We ran rev-vdW-DF2 on Ge3SeTe2 (space group P3m1) and found that its direction-averaged hole mass m<sub>h</sub> (harmonic mean) is 0.201 m₀, its isotropic shear modulus μ (Hill approximation) is 26.88 GPa, its Young's modulus (Voigt–Reuss–Hill average) is 65.40 GPa, its elastic stiffness constant C<sub>11</sub> is 97.00 GPa and its elastic stiffness constant C<sub>12</sub> is 20.50 GPa. We ran r²SCAN+rVV10 on ZnAl<sub>2</sub>O<sub>4</sub> (110) on Ge (110) and found that its ideal work of separation (W<sub>sep</sub>) is 1.24 J/m2, its shortest nearest-neighbour distance across the interface is 1.92 Å and its interface dipole potential step ΔV is -0.161 eV. When Mo<sub>2</sub>ZrO<sub>5</sub> (space group P1) is calculated with r2SCAN meta-GGA, the crystal density is 5.99 g/cc, the formation energy ΔE<sub>cp</sub> relative to the most competing phases is 166 meV per atom and the crystal binding energy relative to isolated atoms is 6.32 eV/atom. We ran r2SCAN meta-GGA on the (101) Al<sub>2</sub>Mg<sub>9</sub>Sr surface (space group I4<sub>1</sub>/amd) (top layer Sr, then 2 Mg and, on the other side, top layer 2 Mg, then 2 Mg and 3 Mg) and found that its surface energy γ̄ (mean of top and bottom surfaces) is 0.73 J/m2 and its average of the principal surface stresses (mean of both faces, tension positive) is 0.9 N/m. We ran r2SCAN meta-GGA on PdAuZn4 (space group C2/m) and found that its magnitude of the Zn quadrupole coupling constant is 14.0 MHz and its highest zero-field quadrupole resonance frequency of the Zn nuclei is 4.13 MHz. We ran r2SCAN meta-GGA on B2 AuLi and found that its gold 5d occupation number per atom is 9.8 and its E<sub>F</sub>-referenced center of mass of the occupied Au 5d partial DOS is -4.46 eV. We ran HSE06+D3 on C<sub>4</sub>Cl<sub>3</sub>CoO<sub>4</sub>Pb (space group R3) and found that its crystal density is 2.899 g/cc, its mean nearest-neighbour distance is 1.585 Å, its a-axis lattice constant is 10.10 Å, its unit-cell edge length c is 9.420 Å and its mean bond length between the Pb site and its 4 nearest neighbours is 2.471 Å. When CaGe (space group Cmcm) is calculated with OFR2 (remark: doubtful), the mean Fermi velocity ⟨v<sub>F</sub>⟩ is 3.847 10⁵ m/s. We ran r²SCAN+rVV10 on TiPdS<sub>2</sub> (space group P2<sub>1</sub>/m) and found that its crystal density is 5.32 g/cc, its formation energy ΔE<sub>cp</sub> relative to the most competing phases is 82 meV per atom and its crystal binding energy relative to isolated atoms is 4.97 eV/atom. We ran r2SCAN meta-GGA on SnAg<sub>2</sub>Cu<sub>3</sub> (space group Amm2) and found that its a-axis lattice constant is 3.970 Å, its b lattice parameter is 4.011 Å, its unit-cell edge length c is 11.51 Å, its crystal density is 9.516 g/cc, its mean nearest-neighbour distance is 2.651 Å and its minimum first-shell distance around Cu is 2.592 Å. We ran r²SCAN+rVV10 on C<sub>7</sub>H<sub>4</sub>O<sub>3</sub>Pb (space group P2<sub>1</sub>/c) and found that its average Bader volume of Pb is 25.7 Å^3, its average Bader volume of H is 6.9 Å^3, its average Bader volume of C is 9.6 Å^3 and its average Bader volume of O is 14.5 Å^3. When Zr4GaC2 (space group Cmcm) is calculated with r2SCAN meta-GGA (remark: metallic, and in good metals electrons carry most of the heat), the κ<sub>e</sub> (Wiedemann–Franz, 300 K) is 19 W/m·K, the bulk modulus divided by modulus of rigidity is 1.55, the speed of sound (longitudinal) is 6.70 km s⁻¹, the sound velocity v<sub>T</sub> (shear mode) is 3.95 km s⁻¹, the average acoustic velocity is 4.37 km s⁻¹, the characteristic Debye temperature Θ is 511 K and the κ<sub>min</sub> is 1.3 W/m·K.